Calculated properties

According to DFT-PBEsol, SrBa2Zn2Ga2 [R-3m] has a unit cell volume (hexagonal axes) of 673.0 Å³, a number of atoms in the cell of 21 and a volume per atom of 32.05 Å³. At the DFT-r2SCAN level, Rb5K5Cd3O8 [Cm] shows a volume of the unit cell of 873.2 Å³ and a number of atoms in the cell of 42. At the PET-MAD-S 1.6 (machine-learned potential) level, TiGeSi [Fdd2] shows a unit cell volume of 356.1 Å³ and a number of atoms in the cell of 24. At the rigid-ion Morse (force field) level, GeO2 [Fddd] shows a volume of the conventional unit cell of 820.7 Å³, a number of atoms in the cell of 48 and a volume per atom of 17.10 Å³. At the DFT-PBEsol level, ScFeBC [P4mm] shows a cell volume of 84.69 Å³ and a number of formula units Z of 2. At the CHGNet 0.3.0 (machine-learned potential) level, TiVO4 [I-4m2] shows a unit cell volume of 139.8 Å³ and a number of formula units Z of 2. At the DFT-PBE level, LuS [P63/mmc] shows a cell volume (Z = 2) of 79.73 Å³. According to r²SCAN+rVV10, LiIn3GaP3TeS [Imm2] has a unit-cell volume (Z = 2) of 498.2 Å³. According to MACE-MPA-0 (machine-learned potential), LaCuSi [I-4m2] has a cell volume of 256.5 Å³, a number of atoms in the cell of 12 and a volume per atom of 21.37 Å³. According to MACE-MPA-0 (machine-learned potential), Ti4V2CN [P-3m1] has a unit cell volume (Z = 1) of 104.6 Å³. At the rev-vdW-DF2 level, Hf3Br2Cl4 [P3m1] shows a unit-cell volume of 199.3 Å³, a number of formula units Z of 1 and a volume per atom of 22.14 Å³. According to DFT-r2SCAN, Ta3WMn4 [Im-3m] has a volume of the conventional unit cell (16 atoms) of 222.1 Å³ and a volume per atom of 13.88 Å³. At the DFT-PBEsol level, Y3AuZn2Ga3 [P-62m] shows a cell volume of 174.8 Å³ and a number of atoms in the cell of 9. According to DFT-r2SCAN, V2O5 [I41] has a conventional cell volume of 653.8 Å³ and a number of atoms in the cell of 28. According to DFT (LDA), ZnTe [P63/mmc] has a volume of the conventional unit cell of 87.81 Å³, a number of formula units Z of 2 and a volume per atom of 21.95 Å³. According to MACE-MPA-0 (machine-learned potential), Ge2N2O [Cmc21] has a unit-cell volume (Z = 4) of 283.1 Å³.